optB88-vdW gives orthorhombic Sn3CSi2 (space group No. 44) a conventional cell volume (Z = 2) of 291.6 Å³.
r2SCANh predicts that monoclinic NbTa7Zn16N24 (space group No. 6) has a conventional cell volume of 602.4 Å³ and a number of formula units Z of 1.
r2SCAN meta-GGA predicts that trigonal Th2NiO4 (space group No. 164) has a conventional cell volume of 601.0 Å³ and a number of formula units Z of 6.
SevenNet-0 (machine-learned potential) gives trigonal SnIn6Au2 (space group No. 164) a conventional cell volume of 487.2 Å³ and a number of formula units Z of 2.
SevenNet-0 (machine-learned potential) gives Cu a conventional cell volume of 47.14 Å³ and a number of atoms in the cell of 4.
r2SCAN meta-GGA predicts that cubic BiRh6La12 (space group No. 204) has a conventional cell volume (Z = 2) of 1133 Å³ and a volume per atom of 29.81 Å³.
DFT (PBEsol) gives tetragonal NiMo2 (space group No. 140) a conventional cell volume (Z = 4) of 164.7 Å³ and a volume per atom of 13.73 Å³.
PET-OMAD-S (machine-learned potential) predicts that monoclinic InSc7N8 (space group No. 10) has a conventional cell volume of 181.0 Å³, a number of formula units Z of 1 and a volume per atom of 11.31 Å³.
B3LYP gives diopside (MgCaSi2O6) (space group No. 15) a conventional cell volume (40 atoms) of 452.4 Å³.
rVV10 gives monoclinic In2Y2Se5S (space group No. 8) a conventional cell volume of 578.6 Å³, a number of formula units Z of 2 and a volume per atom of 28.93 Å³.
r2SCAN meta-GGA gives rhombohedral perovskite CsGeCl3 a conventional cell volume (hexagonal axes, Z = 3) of 481.5 Å³ and a volume per atom of 32.10 Å³.
DFT (PBEsol) predicts that ZnSiN2 (space group R3m) has a conventional cell volume (hexagonal axes, 12 atoms) of 125.6 Å³ and a volume per atom of 10.47 Å³.